1. Ca2MgO6Te in Fm-3m: r2SCAN meta-GGA unit-cell volume (40 atoms) 471.8 Å³
2. kagome Fe3Sn2 in R-3m: PBE+D3 unit cell volume (hexagonal axes, 30 atoms) 469.2 Å³, volume per atom 15.64 Å³
3. wurtzite MgSe: DFT-LDA unit cell volume 103.7 Å³, number of atoms in the cell 4, volume per atom 25.92 Å³
4. AgCuIn2S4 in I-4: HSE06 hybrid DFT volume of the conventional unit cell (Z = 2) 369.7 Å³
5. nitratine (NaNO3) in R-3c: r2SCAN+rVV10 conventional cell volume (hexagonal axes) 355.2 Å³, number of atoms in the cell 30
6. CdIn5Pd2 in Amm2: DFT (PBEsol) conventional cell volume 332.3 Å³, number of formula units Z 2
7. PbPt2Te3 in P-3m1: rev-vdW-DF2 unit cell volume 313.7 Å³, number of atoms in the cell 12
8. AgO7Se2Ta in Cmcm: rev-vdW-DF2 unit cell volume 614.1 Å³, number of atoms in the cell 44, volume per atom 13.96 Å³
9. InScY in P4/nmm: DFT (PBEsol) volume of the conventional unit cell (Z = 2) 156.5 Å³
10. Y3Ir3SiP2 in P-62m: r2SCAN meta-GGA cell volume V 153.6 Å³, number of formula units Z 1
11. GaAl2BAs4 in Cm: DFT (PBE) volume of the unit cell 692.5 Å³, number of formula units Z 4
12. KN4Ti3 in R-3m: DFT (PBEsol) unit cell volume (hexagonal axes) 261.6 Å³, number of formula units Z 3